Calculated properties

Q: What does r2SCAN+rVV10 give for hexagonal GeNb4Se8 [P63mc]?
A: The net moment is 0.00 μB/formula unit.

Q: What does LDA+U give for NaPuCO5 [P63/mmc] (remark: other calculations of this phase find no net moment)?
A: The net moment is 3.00 μB/formula unit.

Task: estimate the DFT-PBE result for monoclinic TaMoO4 [P21/c] (remark: other calculations of this phase find no net moment).
Answer: net moment 2.89 μB/formula unit

Task: estimate the hybrid DFT (HSE06) result for NiAs-type CrTe.
Answer: net moment 4.00 μB/formula unit

Task: estimate the r2SCAN+rVV10 result for monoclinic Pb2HfF8 [C2/m].
Answer: net moment 0.00 μB/formula unit

Q: What does r2SCAN+rVV10 give for orthorhombic ReBr2Cl2 [Cmmm]?
A: The net moment is 0.00 μB/formula unit.

Task: estimate the DFT (r2SCAN) result for orthorhombic Mn2Fe3Sn3 [Pmmm] (remark: another spin order may be lower).
Answer: net moment 13.75 μB/formula unit

Q: What does SOGGA give for cubic NdMg2La [Fm-3m] (remark: not the ground state)?
A: The net moment is 3.89 μB/formula unit.

Q: What does r2SCANh give for rhombohedral BaZn(CO3)2 [R-3c]?
A: The net moment is 0.00 μB/formula unit.

Q: What does DFT (r2SCAN) give for CsCaHfF7 [Cmcm]?
A: The net moment is 0.00 μB/formula unit.

Q: What does DFT (r2SCAN) give for tetragonal MgGeN2 [I-42d]?
A: The net moment is 0.00 μB/formula unit.

Q: What does DFT (r2SCAN) give for Gd3AgSiS7 [P63]?
A: The net moment is 7.00 μB/formula unit.

Q: What does r2SCAN+rVV10 give for cubic PbBi3 [Im-3m]?
A: The net moment is 0.00 μB/formula unit.

Q: What does HSE06+D3 give for HgCdBr4 [I-4]?
A: The net moment is 0.00 μB/formula unit.

Q: What does DFT (r2SCAN) give for tetragonal UPtGa5 [P4/mmm] (remark: not the ground state; doubtful)?
A: The net moment is 1.08 μB/formula unit.

Task: estimate the WC result for rhombohedral MoBiF6 [R-3].
Answer: net moment 3.00 μB/formula unit